DFT results

ludwigite Ni2MnO2(BO3) by r²SCAN+U -> shortest B–O bond length 1.37 angstrom, shortest Mn–O bond length 1.92 angstrom, shortest Ni–O bond length 1.99 angstrom
RbNpIrO6 [Imma] by r2SCAN -> largest sphere-integrated spin magnetic moment 1.02 Bohr magnetons, avg. spin splitting (VBM − 1 eV to VBM) 0.033 eV, average spin splitting in the lowest 1 eV of unoccupied states 0.026 eV
P-1 Mg2V2O7(010) on Pnna GeAsSe(001) by r²SCAN+rVV10 -> separation work 0.218 J/m^2, smallest cross-interface atomic separation 3.05 angstrom, interfacial dipole 0.0455 eV
HfNi12Zn3 [P4/mmm] by r2SCAN -> density of states at the Fermi level with spin-orbit coupling 0.64 per eV per atom, E_coh with spin-orbit coupling 4.27 eV atom⁻¹
ordered Ga0.75Al0.25P [I-42m] by r2SCAN -> k²_max (thickness-shear mode) 0.2 %, largest thin-film piezoelectric coefficient e_31,f 0.10 C/m2, maximum harvesting FOM (e_31,f)²/(ε_0ε_r) 0.1 GPa
Fm-3m Au(110) on an Ama2 Sr2GeSe4(100) substrate, coincidence cell 4 by r²SCAN+rVV10 -> smallest cross-interface atomic separation 2.51 angstrom, interfacial dipole 1.76 eV
LaCu2ScO2Se2 [P4mm] by r2SCAN -> electronic contribution to the dielectric constant 8.15, ionic part of the relative permittivity 30.0, optical refractive index 2.85, birefringence δ 0.216, electronic zero-frequency reflectivity R(0) 0.231, electronic polarisability 22.2 Å³ per formula unit
TlFe2Br8 [C2/m] by r²SCAN+U+rVV10 -> E above hull 71 meV per atom, calculated density 4.44 g/cm³, heat of formation with spin-orbit effects included -0.594 eV atom⁻¹
InGaNSb [Pmn21], O substituting for N, 1 in 8 by r²SCAN+D4 -> D(E) averaged from about 0.4 eV below to about 0.4 eV above E_F 0.193 states/eV per atom
CuBO2 [I-42d] by r2SCAN -> calculated density 5.51 g/cm³, energy relative to competing phases 232 meV per atom, cohesive energy of the solid 5.54 eV atom⁻¹
CuAu-I ordered In0.5Ga0.5As by r²SCAN+rVV10 -> mean In Bader volume 22.8 Å3, mean Ga Bader volume 17.1 Å3, mean As Bader volume 30.5 Å3
HfCo2NiGe2 [P-4m2], same cell size and shape as HfPd2NiGe2 by MS1 -> net spin moment 0.42 μB/atom
Y2Fe2Al [P4/mbm] by r2SCAN -> Fe–Fe nearest-neighbor distance 2.30 angstrom, shortest Fe–Al bond length 2.79 angstrom, shortest Y–Fe bond length 2.89 angstrom
LuBiO4 [C2/c], T = 600 K by r2SCAN -> lattice thermal conductivity along the a axis 2.5 W/(m·K), κ_L along b 1.7 W/(m·K), c-axis lattice thermal conductivity 2.3 W/(m·K)
K2NaLiSSe [Pmm2], -0.5% biaxial strain in the (100) plane by HSE06 -> calculated E_g 3.51 eV
LaGa2Sn [P4/mmm] by r2SCAN -> real part ε_1 of the complex permittivity for 633 nm light -20, imaginary part of the relative permittivity at 633 nm 26
Y2MgPd4Ga3 [P-4m2] by r2SCAN -> ε″ (interband, 0.5 eV) 99, ε″ (interband, 0.75 eV) 48, ε″ (interband, 1 eV) 32, ε″ (interband, 1.25 eV) 24, ε″ (interband, 1.5 eV) 16, ε″ (interband, 2 eV) 9.3
P2_1/c MoO2(100) on an I4_1/amd Zr9S2(101) substrate, coincidence cell 2 by r²SCAN+rVV10 -> separation work 3.27 J/m^2, smallest cross-interface atomic separation 2.05 angstrom, ΔΦ (MoO2 relative to Zr9S2) 0.729 eV
Li2BaMg(PO4)2 [P-3], p-type conduction by HSE06 with spin–orbit coupling -> largest ratio of power factor to scattering time at 300 K 19 ×10¹⁰ W/(m K² s), largest ratio of power factor to scattering time at 600 K 26 ×10¹⁰ W/(m K² s), largest ratio of power factor to scattering time at 900 K 25 ×10¹⁰ W/(m K² s)
Sn(101) contact to ML GaSe by r²SCAN+rVV10 with HSE06 band edges (remark: this method failed a lab check: a barrier's change between two contacts, against spectra) -> Schottky barrier to the conduction band 0.76 eV, Schottky barrier to the valence band 2.228 eV
cinnabar cadmium telluride [P3_121], under +4.5% shear between [11-20] and [1-100] by HSE06 -> calculated min. direct gap 1.091 eV [expt.: unstrained CdTe (β, F-43m): band gap = 1.44 eV (300 K)]
CaLa6In5 [Immm] by r2SCAN -> CIELAB lightness 80, CIELAB a* (+ red, − green) 1, b* 2, CIELAB chroma 2
SrCaAgSn [F-43m] by r2SCAN -> ε″ (interband, 3 eV) 9.3, ε″ (interband, 5 eV) 4.8
a-La18.18Hf18.18O63.64, Pb incorporated on the Hf site, site-to-site average by HSE06 (remark: this method failed its lab check; a learned potential made the glass) -> (0/1−) charge transition level above the VBM 2.82 eV, (0/1−) charge transition level below the CBM 2.51 eV, (1−/2−) charge transition level above the VBM 1.69 eV, (1−/2−) charge transition level below the CBM 3.64 eV, (0/2−) charge transition level above the VBM 2.26 eV, (0/2−) charge transition level below the CBM 3.07 eV
perovskite-type HoRh3B by r2SCAN -> real part ε_1 of the complex permittivity for 633 nm light 14, imaginary part of the relative permittivity at 633 nm 27
La2Si2O7 [P21/c], electrons by r²SCAN with spin–orbit coupling -> largest ratio of power factor to scattering time at 300 K 3.2 ×10¹⁰ W/(m K² s), largest ratio of power factor to scattering time at 600 K 7.5 ×10¹⁰ W/(m K² s), largest ratio of power factor to scattering time at 900 K 9.5 ×10¹⁰ W/(m K² s)
Tl2HgZrCl6 [R3] by r²SCAN+rVV10 -> 3p-projected electron count per Cl site in the occupied bands 5.4, occupied Cl 3p band center relative to the valence band maximum -2.01 eV
V3Al2 [C2/c] by r2SCAN -> unscreened Drude plasma frequency ħω_p 2.58 eV, lowest bare plasma energy over all polarisations 2.27 eV, lowest plasmon energy 18.63 eV, opaque-surface solar absorptance α_sol 41 %, visible light transmission (VLT) through a 10 nm film 17 %, energy width ΔE of the hyperbolic window 0.00 eV
Ga2S2Se [Cc], -3% biaxial strain in the (001) plane, other dimensions held by r2SCAN (remark: without LO-TO splitting) -> maximum zone-center phonon frequency (no LO-TO splitting) 406 cm-1
MnFe2Ga3(151) surface [Cmmm] by r2SCAN -> surface energy γ 1.43 J/m^2
NaSbP2S6 [P2_1] by r2SCAN (remark: signs depend on the cell's orientation) -> piezo constant e34 0.08 C/m2, piezo constant e36 -0.01 C/m2
ordered NiGa0.25Al0.75 [R3] by r2SCAN -> bulk resistivity times mean free path along the axis where the product is largest 23.1 ×10⁻¹⁶ Ω m²